Computed values

Q: What does r2SCAN+rVV10 give for Hg5GaP2O (space group I212121)?
A: The magnetic moment is 0.00 μB per atom.

Task: estimate the r2SCAN result for a V3Si/ZnS(001) stack.
Answer: specific interface energy γ_i 0.98 J m-2